First-principles data

Compound & Space group & Method & Remark & Result \\
\hline
nickel(II) sulfate (NiSO$_4$) & Cmcm & r²SCAN+U & - & magnetic moment per formula unit 0.00 μB \\
FeCo$_2$Ni & P2/m & r²SCAN+SOC & another spin order may be lower & total magnetic moment per formula unit 6.96 μB \\
NdSeF & P4/nmm & r²SCAN+D4 & 4f moments left out & net moment 0.00 μB/formula unit \\
NiAuCo3In & P-6m2 & LAK & another spin order may be lower & total magnetic moment 5.95 μB/formula unit \\
tetramanganese nitride (Mn$_4$N) & Pm$\bar{3}$m & GGA-PBEsol & doubtful & magnetic moment 1.53 μB/formula unit \\
AcFeO$_3$ & Pm$\bar{3}$m & r²SCAN+U & - & magnetic moment 0.00 μB per formula unit \\
nickel metavanadate (NiV$_2$O$_6$) & P4$_2$/mnm & r²SCAN+U+rVV10 & - & magnetic moment 0.00 μB per formula unit \\
CuTeSe & P3m1 & r²SCAN & - & net magnetic moment 0.00 μB per formula unit \\
Pt$_2$Ni & P$\bar{3}$m1 & SOGGA11 & other calculations of this phase find no net moment & total magnetic moment 1.40 μB/formula unit \\
Cs$_3$La$_2$NpS$_6$ & C2/m & r²SCAN+rVV10 & - & magnetic moment 0.00 μB per formula unit \\
Li$_2$TeS$_3$ & P2$_1$/c & r²SCAN+rVV10 & - & magnetic moment 0.00 μB per formula unit \\
KPaTe$_2$ & R$\bar{3}$m & r²SCAN+rVV10 & - & net magnetic moment 0.00 μB/formula unit \\
Zr2Co2SnTe & R3m & r²SCAN+rVV10 & - & total magnetic moment per formula unit 0.00 μB \\
CaGe2Bi2 & P21/m & r²SCAN & - & magnetic moment 0.00 μB per formula unit \\
WMo$_2$Co$_2$ & I4mm & GGA-PBEsol & another spin order may be lower & net moment per formula unit 1.47 μB \\
Na$_2$MgC$_4$ & I$\bar{4}$m2 & r²SCAN & - & net moment 0.00 μB/formula unit \\
Cs$_2$ZnGeSe$_4$ & C2 & r²SCAN & - & total spin moment 0.00 μB per formula unit \\
brownmillerite Sr$_2$Fe$_2$O$_5$ & Pbcm & r²SCAN & other calculations of this phase find no net moment & total magnetic moment 9.42 μB per formula unit \\
fergusonite lutetium tantalate & C2/c & r²SCAN & - & total magnetic moment per formula unit 0.00 μB \\
Na$_2$ReF$_7$ & C2/c & r²SCAN & - & magnetic moment per formula unit 0.00 μB \\
CsUOCl$_4$ & P4/m & r²SCAN & - & net magnetisation per formula unit 0.00 μ_B \\
FeRh$_4$Pt & P4/mmm & r²SCAN & - & magnetic moment 0.00 μB per formula unit \\
CrRuAs & P$\bar{6}$2m & GGA-PBE & - & magnetic moment per formula unit 0.00 μB \\
Be3P2Se2 & I41/amd & r²SCAN+rVV10 & - & magnetic moment 0.00 μB/formula unit \\